pseudo-hollandite RbCr5Se8 / r2SCAN / per-axis rms displacement of Rb atoms from equilibrium at 298 K: 0.192 angstrom / per-axis rms displacement of Cr atoms from equilibrium at 298 K: 0.083 angstrom / per-axis rms displacement of Se atoms from equilibrium at 298 K: 0.086 angstrom
strontium aluminum sulfide SrAl2S4 (Cccm) / r2SCAN / per-axis rms displacement of Sr atoms from equilibrium at 298 K: 0.113 angstrom / per-axis rms displacement of Al atoms from equilibrium at 298 K: 0.097 angstrom / per-axis rms displacement of S atoms from equilibrium at 298 K: 0.102 angstrom
nickel aluminum chromium sulfide NiAlCr4S8 (F-43m) / r2SCAN / per-axis rms displacement of Ni atoms from equilibrium at 298 K: 0.086 angstrom / per-axis rms displacement of Al atoms from equilibrium at 298 K: 0.077 angstrom / per-axis rms displacement of Cr atoms from equilibrium at 298 K: 0.074 angstrom / per-axis rms displacement of S atoms from equilibrium at 298 K: 0.077 angstrom
AgZnInF6 (P-31c) / r2SCAN / per-axis rms displacement of Ag atoms from equilibrium at 298 K: 0.135 angstrom / per-axis rms displacement of Zn atoms from equilibrium at 298 K: 0.126 angstrom / per-axis rms displacement of In atoms from equilibrium at 298 K: 0.122 angstrom / per-axis rms displacement of F atoms from equilibrium at 298 K: 0.151 angstrom
Ti2CN (P4/mmm) / r2SCAN / per-axis rms displacement of Ti atoms from equilibrium at 298 K: 0.055 angstrom / per-axis rms displacement of C atoms from equilibrium at 298 K: 0.057 angstrom / per-axis rms displacement of N atoms from equilibrium at 298 K: 0.058 angstrom
ordered Cd0.25Zn0.75Se (P-43m) / r2SCAN / per-axis rms displacement of Cd atoms from equilibrium at 298 K: 0.125 angstrom / per-axis rms displacement of Zn atoms from equilibrium at 298 K: 0.119 angstrom / per-axis rms displacement of Se atoms from equilibrium at 298 K: 0.104 angstrom
Ca2BiGaO6 (P21/c) / r2SCAN / per-axis rms displacement of Ca atoms from equilibrium at 298 K: 0.083 angstrom / per-axis rms displacement of Bi atoms from equilibrium at 298 K: 0.056 angstrom / per-axis rms displacement of Ga atoms from equilibrium at 298 K: 0.064 angstrom / per-axis rms displacement of O atoms from equilibrium at 298 K: 0.084 angstrom
yttrium scandium oxide YScO3 (Ibca) / r2SCAN / per-axis rms displacement of Y atoms from equilibrium at 298 K: 0.061 angstrom / per-axis rms displacement of Sc atoms from equilibrium at 298 K: 0.065 angstrom / per-axis rms displacement of O atoms from equilibrium at 298 K: 0.073 angstrom
chromium selenide CrSe2 (P63/mmc) / r²SCAN+rVV10 / per-axis rms displacement of Cr atoms from equilibrium at 298 K: 0.084 angstrom / per-axis rms displacement of Se atoms from equilibrium at 298 K: 0.089 angstrom
orthorhombic perovskite LaTmO3 / r2SCAN / per-axis rms displacement of La atoms from equilibrium at 298 K: 0.078 angstrom / per-axis rms displacement of Tm atoms from equilibrium at 298 K: 0.063 angstrom / per-axis rms displacement of O atoms from equilibrium at 298 K: 0.095 angstrom
CuFeO(PO4) (Pnma) / r²SCAN+U / per-axis rms displacement of Cu atoms from equilibrium at 298 K: 0.077 angstrom / per-axis rms displacement of Fe atoms from equilibrium at 298 K: 0.070 angstrom / per-axis rms displacement of P atoms from equilibrium at 298 K: 0.063 angstrom / per-axis rms displacement of O atoms from equilibrium at 298 K: 0.087 angstrom
NaHSeO4 (P21/c) / r2SCAN / per-axis rms displacement of Na atoms from equilibrium at 298 K: 0.135 angstrom / per-axis rms displacement of H atoms from equilibrium at 298 K: 0.177 angstrom / per-axis rms displacement of Se atoms from equilibrium at 298 K: 0.110 angstrom / per-axis rms displacement of O atoms from equilibrium at 298 K: 0.141 angstrom
ordered Ba0.5Sr1.5Ge (Pmc21) / r2SCAN / per-axis rms displacement of Ba atoms from equilibrium at 298 K: 0.134 angstrom / per-axis rms displacement of Sr atoms from equilibrium at 298 K: 0.132 angstrom / per-axis rms displacement of Ge atoms from equilibrium at 298 K: 0.122 angstrom
BaCaZnP2 (Cmc21) / r²SCAN+rVV10 / per-axis rms displacement of Ba atoms from equilibrium at 298 K: 0.105 angstrom / per-axis rms displacement of Ca atoms from equilibrium at 298 K: 0.107 angstrom / per-axis rms displacement of Zn atoms from equilibrium at 298 K: 0.106 angstrom / per-axis rms displacement of P atoms from equilibrium at 298 K: 0.100 angstrom
galena (PbS) (Fm-3m) / r²SCAN+rVV10 / per-axis rms displacement of Pb atoms from equilibrium at 298 K: 0.120 angstrom / per-axis rms displacement of S atoms from equilibrium at 298 K: 0.113 angstrom
Tb2Cu(SO4)2(OH)4 (P21/c) / r2SCAN / per-axis rms displacement of Tb atoms from equilibrium at 298 K: 0.071 angstrom / per-axis rms displacement of Cu atoms from equilibrium at 298 K: 0.088 angstrom / per-axis rms displacement of H atoms from equilibrium at 298 K: 0.160 angstrom / per-axis rms displacement of S atoms from equilibrium at 298 K: 0.077 angstrom / per-axis rms displacement of O atoms from equilibrium at 298 K: 0.103 angstrom